Computed values

Al4BaO7 [Pnma, orthorhombic] was studied in r²SCAN, where its unit cell volume equals 648.0 Å³ and its number of formula units Z equals 4. Au2CaSi2 [Fmmm, orthorhombic] was studied in GGA-PBE, where its unit cell volume equals 384.1 Å³ and its number of atoms in the cell equals 20.